Computed values

- aluminum diboride (AlB₂) (I4₁/amd): G₀W₀@r2SCAN excited-electron lifetime at 2 eV from one-shot GW 13.9 fs, G0W0 electron inelastic scattering length at 2 eV 14.3 nm, G0W0 electron inelastic scattering length at 5 eV 3.6 nm, G0W0 quasiparticle lifetime of holes 2 eV below the Fermi level 10.1 fs, G0W0 hole inelastic mean free path at 2 eV 10.0 nm
- Tc₅Si₃ (I4/mcm): G₀W₀@r2SCAN excited-electron lifetime at 2 eV from one-shot GW 4.0 fs, G0W0 electron inelastic scattering length at 2 eV 1.1 nm, G0W0 electron inelastic scattering length at 5 eV 0.7 nm, G0W0 quasiparticle lifetime of holes 2 eV below the Fermi level 4.4 fs, G0W0 hole inelastic mean free path at 2 eV 1.1 nm
- V2SiAs (P-6m2), start: r²SCAN: G₀W₀@r2SCAN excited-electron lifetime at 2 eV from one-shot GW 3.4 fs, G0W0 electron inelastic scattering length at 2 eV 1.2 nm, G0W0 quasiparticle lifetime of holes 2 eV below the Fermi level 4.1 fs, G0W0 hole inelastic mean free path at 2 eV 2.1 nm, G0W0 electron inelastic scattering length at 5 eV 0.7 nm
- MoNb₃ (Pm3̄m): G₀W₀@r2SCAN excited-electron lifetime at 2 eV from one-shot GW 4.3 fs, G0W0 electron inelastic scattering length at 2 eV 2.6 nm, G0W0 electron inelastic scattering length at 5 eV 0.6 nm, G0W0 quasiparticle lifetime of holes 2 eV below the Fermi level 3.5 fs, G0W0 hole inelastic mean free path at 2 eV 1.6 nm
- 1T-palladium ditelluride: G₀W₀@r2SCAN excited-electron lifetime at 2 eV from one-shot GW 4.4 fs, G0W0 electron inelastic scattering length at 2 eV 2.8 nm, G0W0 electron inelastic scattering length at 5 eV 2.5 nm, G0W0 quasiparticle lifetime of holes 2 eV below the Fermi level 8.9 fs, G0W0 hole inelastic mean free path at 2 eV 6.5 nm
- 1T-platinum ditelluride: G₀W₀@r2SCAN excited-electron lifetime at 2 eV from one-shot GW 5.3 fs, G0W0 electron inelastic scattering length at 2 eV 3.7 nm, G0W0 electron inelastic scattering length at 5 eV 2.41 nm, G0W0 quasiparticle lifetime of holes 2 eV below the Fermi level 10.8 fs, G0W0 hole inelastic mean free path at 2 eV 7.0 nm
- AcPt3 (Pm-3m): G₀W₀@r2SCAN excited-electron lifetime at 2 eV from one-shot GW 13.2 fs, G0W0 electron inelastic scattering length at 2 eV 5.6 nm, G0W0 electron inelastic scattering length at 5 eV 2.5 nm, G0W0 quasiparticle lifetime of holes 2 eV below the Fermi level 5.8 fs, G0W0 hole inelastic mean free path at 2 eV 1.3 nm
- rock-salt HfC (Fm-3m): G₀W₀@r2SCAN excited-electron lifetime at 2 eV from one-shot GW 16.7 fs, G0W0 electron inelastic scattering length at 2 eV 18.0 nm, G0W0 electron inelastic scattering length at 5 eV 4.1 nm, G0W0 quasiparticle lifetime of holes 2 eV below the Fermi level 14.4 fs, G0W0 hole inelastic mean free path at 2 eV 8.1 nm
- Ag₂Li₃ (Cmcm): G₀W₀@r2SCAN excited-electron lifetime at 2 eV from one-shot GW 4.4 fs, G0W0 electron inelastic scattering length at 2 eV 4.1 nm, G0W0 electron inelastic scattering length at 5 eV 0.97 nm, G0W0 quasiparticle lifetime of holes 2 eV below the Fermi level 5.2 fs, G0W0 hole inelastic mean free path at 2 eV 3.5 nm